Simulation summary

Task: estimate the LDA+U result for MnPdPtO6 (#149) (remark: doubtful: it includes the strain energy of another functional's geometry).
Answer: ΔH_mix relative to MnPd2O6 (P-31m) and MnPt2O6 (P-31m) -4.688 meV atom⁻¹